Simulation summary

crystal & space group & method & conventional cell volume (hexagonal axes, Z = 3) [Å³] \\
\hline
I$_6$O$_{18}$Rb$_2$Ti & R-3, No. 148 & r²SCAN & 1308 \\